Calculated properties

- FeIr₂ (P2₁/m, No. 11): BEEF-vdW net moment 0.00 μB/formula unit
- Sr2RuBiO6 (Fm-3m): LAK (remark: not the ground state) net moment 3.0 μB/formula unit
- CsH₂PO₂ (Pnma, No. 62): r²SCAN net moment 0.00 μB/formula unit
- ZrVTe₄ (P-1, No. 2): r2SCAN+rVV10 (remark: the magnetic order is undecided) net moment 1.48 μB/formula unit
- perovskite KTaO₃: r2SCAN+rVV10 net moment 0.00 μB/formula unit
- Y₃Co₂B₂N₃ (I4/mmm, No. 139): r²SCAN net moment 0.00 μB/formula unit
- Cu₃TaTe₃Se (R3m, No. 160): r²SCAN net moment 0.00 μB/formula unit
- MgCuZn (Imma, No. 74): r²SCAN net moment 0.00 μB/formula unit
- La₂IrFeO₆ (P2₁/c, No. 14): PBE+U (remark: other calculations of this phase find no net moment) net moment 5.0 μB/formula unit
- CsDyCdSe₃ (Cmcm, No. 63): r2SCAN+rVV10 (remark: 4f moments left out) net moment 0.00 μB/formula unit
- SrGeSe₂ (P2₁/c, No. 14): r2SCAN+rVV10 net moment 0.00 μB/formula unit
- Nb6RhIr (Pm-3): r²SCAN net moment 0.00 μB/formula unit